Calculated properties

Ca2ClP (R-3m) by optB88-vdW => unit cell volume (hexagonal axes) 305.0 Å³, number of formula units Z 3
BaHfP2 (R-3m) by OFR2 => unit cell volume (hexagonal axes) 286.3 Å³, number of atoms in the cell 12